Computed values

According to linear response in r2SCAN, Re₂YSiC (space group Pnma, #62) has a r2SCAN electron-phonon coupling strength of 0.32.